First-principles data

NaTaS2 (P-6m2, no. 187) by DFT (r2SCAN) => total magnetic moment per formula unit 0.00 μB
Ag2SiO3 (P212121) by DFT (r2SCAN) => magnetic moment per formula unit 0.00 μB
PdPb5Bi4 (I-4) by DFT (r2SCAN) => net moment per formula unit 0.00 μB
H2MnOCl2 (Pnma, no. 62) by N12 (remark: other calculations of this phase find no net moment) => total magnetic moment 5.00 μB per formula unit
spinel FeCr2O4 by vdW-DF-cx => magnetic moment per formula unit 1.00 μB
FeB-type MnB (Pnma, no. 62) by r2SCAN0 => magnetic moment 3.35 μB per formula unit
NaCaTiV3Co4Sb6 (Pm) by DFT (r2SCAN) => magnetic moment 0.00 μB per formula unit
CsCl-type CoFe by DFT (PBEsol) => magnetic moment per formula unit 4.50 μB
Na3LiGe2O6 (P21) by DFT (r2SCAN) => magnetic moment 0.00 μB/formula unit
FeSe (Fm-3m, no. 225) by DFT-LDA (remark: not the ground state) => total magnetic moment per formula unit 3.04 μB
Nb2CS MAX phase by DFT (r2SCAN) => total magnetic moment 0.00 μB/formula unit
BaAlGeH (P3m1) by r2SCAN+rVV10 => net magnetic moment 0.00 μB/formula unit
Ac2ThO4Te (P4/mmm, no. 123) by DFT (r2SCAN) => net magnetic moment 0.00 μB per formula unit
LiRuGa2 (Fm-3m, no. 225) by DFT (r2SCAN) => total magnetic moment 0.00 μB per formula unit
In3AlN4 (Cm) by DFT (r2SCAN) => magnetic moment 0.00 μB/formula unit
AgAlCr4Se8 (F-43m, no. 216) by DFT (r2SCAN) => magnetic moment per formula unit 12.00 μB
NiWO4 (P2/c, no. 13) by AM05 (remark: in its own antiferromagnetic order) => total spin moment per formula unit 0.00 μB
MnRh2WO8 (P2/m, no. 10) by DFT (r2SCAN) (remark: another spin order may be lower) => total spin moment 3.28 μB per formula unit
Ti8Co7Ir (I4/mmm) by DFT (r2SCAN) (remark: another spin order may be lower) => net magnetic moment 7.12 μB/formula unit
VGe2 (Fddd) by DFT (r2SCAN) => magnetic moment 0.2 μB per formula unit
Na5EuO4 (P-42m, no. 111) by DFT (r2SCAN) (remark: the magnetic order is undecided) => magnetic moment 6.0 μB per formula unit
YbFe2O4 (R-3m) by vdW-DF2 (remark: in its own antiferromagnetic order) => total spin moment 0.00 μB per formula unit
rhombohedral LaFeO3 (R-3c) by DFT (r2SCAN) (remark: other calculations of this phase find no net moment) => total spin moment per formula unit 4.94 μB
MnP-type PdGe (Pnma) by r2SCAN+rVV10 => magnetic moment 0.00 μB/formula unit
AlSbO4 (I-4, no. 82) by r2SCAN+rVV10 => net magnetic moment per f.u. 0.00 μ_B
Mg2Ti5C3 (R-3m, no. 166) by DFT (PBEsol) => total magnetic moment per formula unit 0.00 μB
Cu2CdSnSeS3 (Cm, no. 8) by hybrid DFT (HSE06) => magnetic moment 0.00 μB per formula unit
LaCrOS2 (Pnma) by DFT (PBE) => net moment 3.0 μB/formula unit
Ti2ZrMoS8 (P2/m, no. 10) by HSEsol (remark: another spin order may be lower) => total magnetic moment 1.60 μB per formula unit
Pt3B (Cm, no. 8) by DFT (r2SCAN) => net magnetic moment 0.00 μB per formula unit
Ca2CrN3 (P-1, no. 2) by r2SCAN+rVV10 => net magnetic moment per f.u. 0.00 μ_B
AuCu3-type UPb3 by HISS (remark: not the ground state) => total spin moment 2.87 μB per formula unit